{"formula": "TlY2CsS4", "sg": "No. 187", "xc": "PBEsol", "unit-cell volume (Z = 1) [Å³]": 211.4, "volume per atom [Å³]": 26.43}
{"formula": "HfNiGe", "sg": "P4/nmm", "xc": "PBEsol", "unit cell volume (6 atoms) [Å³]": 91.15}
{"formula": "cinnabar-type HgSe", "xc": "r2SCAN+rVV10", "volume of the unit cell (Z = 3) [Å³]": 156.7}
{"formula": "full-Heusler GaMnCo2", "xc": "r2SCAN", "conventional cell volume (16 atoms) [Å³]": 182.9}
{"formula": "RhCo6Sc12", "sg": "No. 204", "xc": "r2SCAN", "volume of the unit cell (38 atoms) [Å³]": 698.8, "volume per atom [Å³]": 18.39}
{"formula": "Sb2Ga2SSe5", "sg": "No. 164", "xc": "rev-vdW-DF2", "cell volume V [Å³]": 240.1, "number of formula units Z": 1, "volume per atom [Å³]": 24.01}
{"formula": "AuCrTe2", "sg": "P-3m1", "xc": "vdW-DF-cx", "volume of the unit cell [Å³]": 91.46, "number of formula units Z": 1}
{"formula": "Cs2CaTe2O6", "sg": "No. 166", "xc": "r2SCAN+rVV10", "unit cell volume (hexagonal axes) [Å³]": 672.5, "number of atoms in the cell": 33}